First-principles data

Crystal & Symmetry & System & Theory & Remark & Result \\
\hline
V$_{6}$Zn$_{2}$C & P$\bar{6}$2m & - & r2SCAN & - & Drude plasma energy ħΩ_p 2.80 eV; square root of the mean-square Fermi velocity 2.17 ×10⁵ m/s; bulk resistivity × electron mean free path 14.6 ×10⁻¹⁶ Ω m²; minimum plasma frequency 2.18 eV; highest plasma frequency ω$_{p}$ in any direction 3.76 eV; resistivity–mean free path product along the best axis 8.41 ×10⁻¹⁶ Ω m² \\
CuMg$_{2}$AlSe$_{4}$ & I$\bar{4}$2m & Mg-site vanadium & r²SCAN with HSE06 band edges & further charges may be stable & trap level E$_{t}$ − E$_{v}$ (+/0) 1.41 eV; trap depth E$_{c}$ − E$_{t}$ (+/0) 1.30 eV \\
lautite (CuAsS) & - & - & MS2 & - & density of states N(E) averaged over approximately E$_{F}$ ± 0.4 eV 0.072 states/eV per atom \\
La2Fe2Ge2N & C2/m & - & r2SCAN & - & elastic constant C$_{44}$ 67.3 GPa; elastic constant C$_{55}$ 36.5 GPa; elastic constant C$_{66}$ 48.9 GPa; elastic constant C$_{15}$ -4.4 GPa; elastic constant C$_{25}$ 6.9 GPa; elastic constant C$_{35}$ -23.4 GPa \\
a-NbTaO$_{5}$ gate dielectric on 4H-SiC & - & - & r²SCAN with hybrid band edges & a learned potential made the glass & valence-band offset ΔE$_{v}$ (barrier for holes from 4H-SiC into NbTaO$_{5}$) 1.90 eV \\
Fr2UCl6 & P-3m1 & - & HSE06 & - & calculated VBM–CBM gap 3.20 eV \\
Fe$_{3}$Al$_{2}$ & Fdd2 & - & PBEsol & - & a-axis lattice constant 8.556 Å; b-axis length 12.26 Å; c 4.605 Å; crystal density 6.094 g cm⁻³; average distance from each atom to its closest neighbor 2.435 Å; distance from aluminum to the closest atom in its first coordination shell 2.459 Å \\
melt-quenched amorphous Si$_{0.67}$La$_{0.19}$Al$_{0.14}$O$_{1.835}$ & - & - & r²SCAN+rVV10 & a learned potential made the glass & phonon heat capacity C$_{v}$(100 K) in the harmonic approximation 0.226 J/g·K; phonon heat capacity C$_{v}$(150 K) in the harmonic approximation 0.339 J/g·K; phonon heat capacity C$_{v}$(200 K) in the harmonic approximation 0.432 J/g·K; phonon heat capacity C$_{v}$(250 K) in the harmonic approximation 0.509 J/g·K; phonon heat capacity C$_{v}$(300 K) in the harmonic approximation 0.572 J/g·K; phonon heat capacity C$_{v}$(400 K) in the harmonic approximation 0.666 J/g·K \\
Yb$_{2}$AmSbO$_{6}$ & P2$_{1}$/c & - & r2SCAN & - & nearest-neighbour Sb–O distance 1.98 Å; nearest-neighbour Yb–O distance 2.30 Å; nearest-neighbour Am–O distance 2.33 Å \\
Sr3Pd4Bi4 & Immm & - & r²SCAN+rVV10 & - & mean Bader basin volume V$_{Bader}$ of Sr 20.6 Å3; mean Bader basin volume V$_{Bader}$ of Pd 26.0 Å3; mean Bader basin volume V$_{Bader}$ of Bi 33.0 Å3 \\
Cu$_{23}$Sn$_{6}$ & Fm$\bar{3}$m & - & r2SCAN & - & atomic volume 14.1 Å³/atom \\
Fm-3m HfO2(110) on Pnma YAlO3(100) & - & - & r²SCAN+rVV10 & - & ideal work of separation 2.42 J/m^2; smallest cross-interface atomic separation 2.09 Å; interface dipole 0.193 eV \\
Li$_{4}$Y$_{3}$PuSe$_{8}$ & R$\bar{3}$m & - & r2SCAN & - & absolute local spin moment on Pu including SOC 4.62 μB \\
V5O6(BO3) & Cmc21 & - & r²SCAN+U & - & VB1–VB2 splitting in the spin channel of the VBM 0.00 eV \\
BaSr3Ge2 & Pmc21 & - & r2SCAN & - & one-dimensional rms displacement of Ba atoms at 0 K 0.046 Å; one-dimensional rms displacement of Sr atoms at 0 K 0.049 Å; one-dimensional rms displacement of Ge atoms at 0 K 0.050 Å \\
LaSnSb$_{3}$ & Pbcm & - & r²SCAN+rVV10 & - & calculated SOC-corrected band gap 0.00 eV \\
Rb2TmYS4 & P2/m & - & r²SCAN+rVV10 & - & formation energy per atom -2.18 eV per atom \\
Hf3Si4C7 & R3m & on the lattice of Ti3Si4C7 & PBEsol & doubtful & relative permittivity ε$_{r}$ (electronic contribution, averaged over directions) 13.65; mean long-wavelength refractive index 3.695 \\
Al$_{4}$SiS$_{8}$ & I$\bar{4}$m2 & - & r2SCAN & - & net magnetic moment μ 0.00 Bohr magnetons per atom \\
Be$_{4}$MnO$_{5}$ & P2$_{1}$ & - & r²SCAN+U & - & highest magnetic moment on any atom 3.75 μB; volume magnetization μ$_{0M}$ 0.00 T; FM stabilisation energy against the most favourable competing order -389 meV per magnetic atom \\
film of tetragonal ZnSnAs$_{2}$ (100) on cubic SnF$_{3}$ (100) & - & - & r²SCAN+rVV10 with HSE06 band edges & - & valence-band edge of ZnSnAs$_{2}$ above that of SnF$_{3}$ 2.49 eV; conduction-band edge of ZnSnAs$_{2}$ above that of SnF$_{3}$ -0.83 eV \\
BC3N & R-3m & - & r2SCAN & - & atomic volume 9.2 Å³/atom \\
Mg$_{2}$Ni$_{3}$IrSi$_{4}$ & P$\bar{4}$m2 & - & r2SCAN & - & density of states at the Fermi level 0.31 per eV per atom \\
La$_{2}$PtAl$_{6}$ & P$\bar{3}$m1 & - & r2SCAN & - & maximum ρλ over the transport axes 20.4 ×10⁻¹⁶ Ω m² \\